Simulation summary

1. orthorhombic barium metaniobate in Pbam, Re-for-Nb substitution, 1 in 8: HSE (remark: doubtful: differences from other cells or methods may come from unequal k-meshes, smearings or other settings) maximum local spin moment 0.990 μB
2. monoclinic Pd4Au3Sb2 in C2/m: r²SCAN ε′(633 nm) -6.2, dielectric loss factor ε″ at 633 nm wavelength 17